First-principles data

Crystal, Symmetry, Case, Theory, Result
Sn₂Mg₂As₃P, "C2, No. 5", -, r²SCAN+rVV10, Vzz at the Mg nucleus -0.45 ×10²¹ V/m²; η of the EFG at Mg 0.87; unsigned quadrupole coupling constant (QCC) of Mg 2.18 MHz; Mg NQR frequency ν_NQR (highest line) 0.590 MHz; Vzz at the Sn nucleus -0.55 ×10²¹ V/m²; η of the EFG at Sn 0.85
MnSi, P21/c, (10-1) surface, DFT (r2SCAN), WF 4.51 eV
zinc blende indium monophosphide, -, -, phonons at Γ and the response to a field (r²SCAN+rVV10), ε_static as supplied to AMSET 12.5; effective polar-mode energy Epo 42 meV
InSr₃N₃, "P6₃/m, No. 176", -, DFT (r2SCAN), average Bader volume per Sr atom 19.5 Å3; average Bader volume per In atom 21.1 Å3; average Bader volume per N atom 21.1 Å3
Cu5As2, Ibam, "(110) surface, ending in Cu over As", DFT (r2SCAN), perpendicular relaxation of the outermost copper atoms away from the slab's central plane -0.26 Å
calcium pyroantimonate (Ca₂Sb₂O₇), "Fd3̄m, No. 227", -, HSE06 + spin-orbit coupling, undoped electrical conductivity over relaxation time at 900 K 0.0020 ×10¹⁸ per Ω m s
Cs2Cu3SnF12, P21/c, -, r²SCAN shifted to the HSE06 gap, refractive index at 589 nm normal to the bc plane 1.44; refractive index at 589 nm for light polarized along c 1.50; refractive index along the b axis at 589 nm 1.51
V₂MoS₆, "R3̄, No. 148", "+2.4% [112̄0] uniaxial strain, lateral dimensions fixed", r²SCAN+rVV10, lowest q = 0 optical phonon frequency ν_opt (minus sign if imaginary) -79.54 1/cm
Hf2Ge, I4/mcm, -, DFT (r2SCAN), atomic volume 19.2 Å³/atom
Cr₂CoSe₄, "C2/m, No. 12", -, DFT (r2SCAN), minimum Cr–Se interatomic distance 2.50 Å; minimum Co–Se interatomic distance 2.52 Å
Ga₃Ir₃TiHf₂Mg₃, "Imm2, No. 44", (001) plane strained biaxially by +1.2%, DFT (r2SCAN), a 4.518 Å; b lattice parameter 13.54 Å; c lattice constant 6.223 Å; mass density 11.02 g/cm³; nearest-neighbor distance averaged over all atoms 2.693 Å; minimum first-shell distance around Mg 2.642 Å
ZnMg₂O₃, "Immm, No. 71", shear strain of +2.4% between the [010] and [100] directions, DFT (r2SCAN), average κL at 300 K 17.96 W/(m K); mean κ_lat of the monoisotopic crystal at T = 300 K 18.45 W/(m K)
C17H15NO5, P-1, -, r²SCAN+rVV10, electron effective mass m* 19.00 m_0
Ag5GaAl, Cmcm, -, DFT (r2SCAN), CIELAB lightness L* 87; a* value -1; b* value 4; C* 4
In₄CdMgO₈, "C2/m, No. 12", "neutral O self-interstitial, 28-atom supercell", RS-DDH, computed maximum bandgap in the neighbourhood of the Fermi energy 2.760 eV; computed gap between the highest occupied and lowest unoccupied levels 2.760 eV
Ga₈PtZr₂, "P4/mmm, No. 123", -, DFT (r2SCAN), reflectance at 450 nm 54 %; reflectance at 550 nm 56 %; reflectance at 633 nm 57 %; reflectance at 650 nm 58 %